Computed values

r2SCAN+rVV10 run on C26H36N4O6 (space group P-1) finished: electron mass (along a) = 2.1 m_e, electron mass (at 8° from the normal to the ac plane) = 25 m_e